First-principles data

ordered Mg0.5Zn0.5Se [Pmc2_1, #26], conduction electrons by HSE06 with spin–orbit coupling => Seebeck coefficient at room temperature and a carrier concentration of 1e+18 cm⁻³ -272 uV/K, Seebeck coefficient at room temperature and a carrier concentration of 1e+19 cm⁻³ -106 uV/K, Seebeck coefficient at room temperature and a carrier concentration of 1e+20 cm⁻³ -27 uV/K
K4Pb9 [P21/m] by r2SCAN with spin–orbit coupling => magnitude of the valence-band spin splitting 0.00 meV, valence-band spin-splitting coefficient α 0.00 eV Å, conduction-band spin splitting 0.00 meV, CB spin-splitting coefficient α 0.00 eV Å
B20 CoSi, (210) surface, spin-unpolarized by r2SCAN meta-GGA => E_vac − EF 4.89 eV; vs experiment: CoSi (P213): work function = 4.87 eV (polycrystal)
SnMg2SiP4 [I-4, #82], substitutional As impurity at the Si site (AsSi), in the growth regime where the defect forms most readily by r2SCAN with HSE06 band edges => midgap formation energy 1.32 eV
Ca4As3 [Pbam, #55], substitutional Ge impurity at the As site (GeAs), 4f site at (0, 0.5, 0.12) by HSE06 hybrid DFT (remark: further charges may be stable) => ε(1-/0) − Ev 0.07 eV, Ec − ε(1-/0) 1.05 eV
Ti6NbBi [Amm2] by r2SCAN meta-GGA => ΔEf -0.06 eV per atom
BiSbTe2S [P2/m] by r2SCAN+D3(BJ) => calculated minimum direct band gap 0.419 eV
TlPb2BrF4 [P4/mmm] by r2SCAN shifted to the HSE06 gap with spin–orbit coupling => E_onset (direct absorption, α = 1/μm) 3.67 eV, calculated E_onset − Eg 0.18 eV, E_onset (direct absorption, α = 10/μm) 4.41 eV, α_dir(589 nm) 0.00 per μm, ideal solar cell efficiency for a 0.5 μm thick absorber with direct absorption only 0.6 %
Tl3Cd2Cl7 [I4/mmm] by r2SCAN+rVV10 => calculated minimum direct band gap 3.315 eV
hcp Al, temperature: 300 K by r2SCAN meta-GGA (remark: metallic, and in good metals electrons carry most of the heat; the lattice part leaves out scattering by electrons, so may be too high) => electronic thermal conductivity from the Wiedemann–Franz law at room temperature 300 W/(m K), lattice contribution to the thermal conductivity parallel to a 12 W/(m K), κ_lat (b axis) 12 W/(m K), lattice part of the thermal conductivity along c 9.8 W/(m K); vs experiment: Al (Fm-3m): thermal conductivity = 237 W/(m K) (300 K); Al (fcc, Fm-3m): thermal conductivity = 222 W/(m K) (293 K)
Ta4CeO12 [I4/mmm, #139] by HSE06 hybrid DFT => calculated minimum direct energy gap 2.86 eV, calculated Eg^SOC 2.56 eV, calculated SOC-corrected minimum direct gap 2.71 eV
Cu3CrP4O16 [Pm, #6] by r2SCAN+U => O 2p PDOS per atom integrated over occupied states 5.0, DOS-weighted average of E − E_VBM over occupied O 2p states -3.36 eV
4H-SiC, substitutional Ge impurity at the Si site next to a substitutional Sc impurity at the Si site (GeSi–ScSi) by HSE06 hybrid DFT => complex binding energy for Fermi energy at the valence band edge (positive = bound) -0.05 eV, complex binding energy for Fermi energy at mid-gap (positive = bound) -0.07 eV, complex binding energy for Fermi energy at the conduction band edge (positive = bound) -0.07 eV, complex binding energy for neutral defects (positive = bound) -0.05 eV
Ga3Ru2La [P6/mmm, #191] by optB88-vdW => calculated band gap 0.00 eV
Mn11Si9N20 [I-4, #82], double counting: fixed, bands: r2scan, kelvin: 600 by r2SCAN+DMFT at 600 K with a fixed double counting => magnetic-ion share of the DMFT DOS at the gap edge where that share is smaller (0 if gapless or if a wide band sets the gap) 0.00 %, mean persistent Mn moment (DMFT) 4.22 μB
CrSiSe3 [R-3, #148], temperature: 300 K by r2SCAN+rVV10 => median group speed of heat-carrying modes in the direction of poorest heat conduction 1.4 km/s, median lifetime of phonons carrying heat along the worst-conducting direction 71 ps
YRaLiS3 [Cmcm, #63], temperature: 600 K by r2SCAN meta-GGA => lattice contribution to the thermal conductivity 1.4 W/(m K), isotope-pure lattice thermal conductivity (LTC) 1.4 W/(m K), lattice thermal conductivity at a grain size of 100 nm 1.1 W/(m K), thermal diffusivity α (lattice only) 0.84 mm²/s, constant-volume heat capacity 1.64 MJ/(m³ K), heat-capacity-weighted relative anharmonic linewidth (% of phonon frequency) 4.3
SnY5Te5 [C2/m, #12] by r2SCAN+rVV10 => net spin moment 0.00 μB per atom
Pt3CaSi2 [C2/m, #12] by r2SCAN meta-GGA => average volume of calcium atoms by Bader partitioning 12.5 Å^3, average volume of platinum atoms by Bader partitioning 21.7 Å^3, average volume of silicon atoms by Bader partitioning 11.6 Å^3
GaLaBa2S5 [P-1, #2] by r2SCAN+rVV10 => density-of-states mass of conduction electrons 0.76 m0, electron effective density of states (Nc) at room temperature 1.7e+19 cm⁻³, CB1–CB2 separation 0.74 eV, effective mass of a hole (m*h) 1.6 m0, hole density-of-states effective mass 2.5 m0, effective DOS Nv (T = 300 K) 1e+20 cm⁻³
BeGeSb2 [I-42d], electrons by HSE06 with spin–orbit coupling => max. power factor/τ (Seebeck magnitude ≥ 100 μV/K, T = 300 K) 4.3 ×10¹⁰ W/(m K² s), max. power factor/τ (Seebeck magnitude ≥ 100 μV/K, T = 600 K) 14 ×10¹⁰ W/(m K² s)
Pa2ThNa2Te6 [C2/m, #12] by r2SCAN+rVV10 => N(EF) including spin-orbit coupling 0.77 per eV per atom
TaInBiO6 [P4_2nm, #102] by r2SCAN meta-GGA => CIELAB lightness 53, a* value -6, CIE b* 17, chroma in the CIE L*a*b* colour space 18
PdBaGe3 [I4mm, #107], uniaxial strain ∥ [110]: -2% by SevenNet-l3i5 (machine-learned potential) (remark: without LO-TO splitting) => highest-frequency Γ mode without LO–TO splitting 181 cm⁻¹
MnS [I-4m2] by HSE06 hybrid DFT => maximum phonon frequency at Γ (simulation cell) 292.1 cm⁻¹, largest local magnetic moment (spin contribution) 4.439 μB; vs experiment: MnS (α, Fm-3m): ordered moment = 5 μB (for Mn, low temperature, neutron diffraction)
Bi2DyK3Se6 [C2/m, #12] by r2SCAN+rVV10 => average Bader charge of K 0.80 e, average Bader charge of Dy 1.90 e, average Bader charge of Bi 1.20 e, average Bader charge of Se -1.12 e
Ca3MgIn [Cmcm] by r2SCAN meta-GGA => magnitude of CQ(In) 40.9 MHz, highest In NQR frequency 6.81 MHz
Ga2In2Ba [I4/mmm, #139], under 4 GPa pressure by r2SCAN meta-GGA => lowest zone-centre optic mode frequency (negative when imaginary) 51.93 cm⁻¹
Pt7Co [Fm-3m, #225], collinear AFM, moments changing sign from one (001) plane to the next by PBEsol+SOC (remark: doubtful) => ΔE vs. the FM-initialized calculation 41.02 meV per Co atom
spinel Ga2ZnO4 [Fd-3m, #227] by HSE06 hybrid DFT => calculated minimum direct energy gap 4.61 eV, calculated Eg^SOC 4.39 eV
Cs2Si2Se5 [C2/c, #15] by r2SCAN+rVV10 => E above hull 0.0 meV atom⁻¹, cohesive energy Ec 3.75 eV per atom, density 3.92 g/cm3
SnIrMnTi [F-43m, #216], (110) surface, 6.5 Å slab by r2SCAN meta-GGA (remark: doubtful) => largest local magnetic moment (spin contribution) 4.306 μB